Computed values

PBEsol+DMFT predicts that Ge₂SnTe₂Ti (space group P4mm, tetragonal) (+2.4% uniaxial strain along [001]) has a γ<sub>el</sub> of 5.706 mJ/(mol K²).